Computed values

1. Ni4Cu7Zn (space group P-1): r²SCAN 3d-projected local density of states at the Fermi level per eV per nickel atom 1.09, 3d-projected local density of states at the Fermi level per eV per copper atom 0.13, 3d-projected local density of states at the Fermi level per eV per zinc atom 0.008